Computed values

crystal  space group  theory  result
Y-In-Ga compound Y2InGa2  P4/mbm, #127  r2SCAN  unit cell volume (Z = 2) 228.8 Å³
Ge2SnSiO8  P-1, #2  PBE  volume of the unit cell 119.4 Å³; number of atoms in the cell 12
molybdenum arsenide MoAs  Cmcm, #63  SevenNet-0 (machine-learned potential)  unit cell volume (Z = 12) 386.4 Å³; volume per atom 16.10 Å³
barium cerium copper oxide Ba2CeCu3O7  Pmmm, #47  PBEsol  unit-cell volume (Z = 1) 172.9 Å³
LaVF7  P212121  r²SCAN+U+rVV10  cell volume 540.7 Å³; number of atoms in the cell 36; volume per atom 15.02 Å³
Sc8As4S3  C2/m, #12  r2SCAN  cell volume 604.5 Å³; number of formula units Z 2; volume per atom 20.15 Å³
Ti-Ru-Pt-Al compound TiRu2PtAl2  Cmmm, #65  r2SCAN  unit cell volume (Z = 2) 167.0 Å³
NH4At  P-43m, #215  PET-MAD-S 1.6 (machine-learned potential)  unit cell volume 87.97 Å³; number of atoms in the cell 6
CaInSn  P63/mmc  PBEsol  unit-cell volume (12 atoms) 332.0 Å³; volume per atom 27.67 Å³
CuGe2P3  Imm2  r2SCAN  cell volume (Z = 2) 229.6 Å³
hafnium zirconium molybdenum oxide HfZrMo2O10  P-1, #2  MACE-MPA-0 (machine-learned potential)  cell volume 243.3 Å³; number of formula units Z 1
scandium germanide Sc2Ge  P4/nmm, #129  r2SCAN  volume of the conventional unit cell 123.7 Å³; number of atoms in the cell 6; volume per atom 20.62 Å³
Pt-Fe-Pd-Ni compound PtFePdNi  P2/m, #10  SevenNet-0 (machine-learned potential)  unit cell volume (4 atoms) 54.25 Å³
PdPt2Al3  P4/mmm  WC  unit-cell volume 86.50 Å³; number of atoms in the cell 6
NbTaCSi  R3m, #160  PET-OMAD-S (machine-learned potential)  unit cell volume (hexagonal axes) 165.8 Å³; number of formula units Z 3
W-V compound WV4  I4/m, #87  PBEsol  conventional cell volume (Z = 2) 135.7 Å³